crystal	space group	method	result
monoclinic SrSc2Si3O10	P2_1/m, monoclinic	r2SCAN	main Raman peak position 362 cm^-1; area fraction of the most intense Raman line in per cent 8; scattering efficiency of the strongest Raman line 15 ×10⁻⁹ per cm per sr; spectrally integrated Raman efficiency (all bands) 180 ×10⁻⁹ per cm per sr; average ion-clamped dielectric constant 3.18
hexagonal ZrCo3B2	P6/mmm, hexagonal	r2SCAN	main Raman peak position 524 cm^-1
Ba3GaN3	P63/m	r2SCAN	main Raman peak position 111 cm^-1; area fraction of the most intense Raman line in per cent 43; scattering efficiency of the strongest Raman line 4900 ×10⁻⁹ per cm per sr; spectrally integrated Raman efficiency (all bands) 11000 ×10⁻⁹ per cm per sr; average ion-clamped dielectric constant 6.81
orthorhombic C6H8BKN4	Cmc2_1, orthorhombic	r2SCAN+rVV10 and r2SCAN	main Raman peak position 134 cm^-1; area fraction of the most intense Raman line in per cent 9; scattering efficiency of the strongest Raman line 66 ×10⁻⁹ per cm per sr; spectrally integrated Raman efficiency (all bands) 770 ×10⁻⁹ per cm per sr; average ion-clamped dielectric constant 2.57